Simulation summary

Compound, Symmetry, Method, Spin polarization of the current (negative for minority spin) [%], Minimum plasma energy ħω_p over all directions [eV], Maximum plasma frequency over all directions [eV], ρ_0λ [10⁻¹⁶ Ω m²], (ρλ)_min (best transport axis) [10⁻¹⁶ Ω m²], ρλ figure of merit along the least favorable axis [10⁻¹⁶ Ω m²]
A15 Nb3Ga, Pm-3n, r2SCAN meta-GGA, 0.00, 4.58, 4.58, 7.6, 7.6, 7.6